When KSeTbTe (R3m, No. 160) is calculated with r2SCAN+rVV10, the NN Tb–Se separation is 2.91 Å, the NN Tb–Te separation is 3.08 Å and the NN K–Se separation is 3.31 Å.
When CuF6Ti (I4/mmm, No. 139) is calculated with r2SCAN+U, the NN Ti–F separation is 1.86 Å and the NN Cu–F separation is 1.89 Å.
When CsF7Lu2 (Cmmm, No. 65) is calculated with DFT-r2SCAN, the NN Lu–F separation is 2.16 Å and the NN Cs–F separation is 3.04 Å.
When AgCuIrO4 (Imma, No. 74) is calculated with DFT-r2SCAN, the NN Cu–O separation is 1.95 Å, the NN Ir–O separation is 1.98 Å and the NN Ag–O separation is 2.23 Å.
When U3Np2PuN6 (C2/m) is calculated with DFT-r2SCAN, the NN U–N separation is 2.39 Å, the NN Np–N separation is 2.49 Å and the NN Pu–N separation is 2.52 Å.
When Co3FeTi4 (P4/mmm, No. 123) is calculated with DFT-r2SCAN, the NN Ti–Co separation is 2.58 Å and the NN Ti–Fe separation is 2.58 Å.
We ran DFT-r2SCAN on F14Sr4Zn3 (P-62m, No. 189) and found that its NN Zn–F separation is 1.96 Å and its NN Sr–F separation is 2.48 Å.
We ran DFT-r2SCAN on BF4Rb (Cmcm, No. 63) and found that its NN B–F separation is 1.40 Å and its NN Rb–F separation is 2.83 Å.
When SeICl (P1) is calculated with r2SCAN+rVV10, the NN Se–Cl separation is 2.20 Å, the distance between nearest selenium atoms is 2.37 Å, the NN Se–I separation is 2.60 Å and the NN I–Cl separation is 2.80 Å.
We ran r2SCAN+U+rVV10 on Cl3CuIRb2 (Aea2, No. 41) and found that its NN Cu–Cl separation is 2.26 Å, its NN Cu–I separation is 2.75 Å and its NN Rb–Cl separation is 3.29 Å.
We ran DFT-r2SCAN on C11b MoSi2 and found that its distance between nearest silicon atoms is 2.58 Å and its NN Mo–Si separation is 2.60 Å.
When Fe2PtCu (I4/mmm) is calculated with DFT-r2SCAN, the distance between nearest iron atoms is 2.59 Å and the NN Pt–Cu separation is 2.59 Å.
We ran DFT-r2SCAN on Ge3La6N2 (I4/mmm, No. 139) and found that its NN La–N separation is 2.33 Å and its NN La–Ge separation is 3.19 Å.
We ran r2SCAN+rVV10 on C18H14MnN8O4 (P-1) and found that its NN O–H separation is 0.98 Å, its NN C–H separation is 1.09 Å, its NN C–N separation is 1.16 Å, its NN C–O separation is 1.32 Å, its distance between nearest carbon atoms is 1.39 Å and its NN Mn–N separation is 2.17 Å.
When double perovskite Gd2MgO6Ti is calculated with DFT-r2SCAN, the NN Ti–O separation is 1.95 Å, the NN Mg–O separation is 2.06 Å and the NN Gd–O separation is 2.27 Å.
We ran DFT-r2SCAN on CGa2OSc6 (P4/mmm, No. 123) and found that its NN Sc–C separation is 2.20 Å, its NN Sc–O separation is 2.20 Å and its NN Sc–Ga separation is 3.08 Å.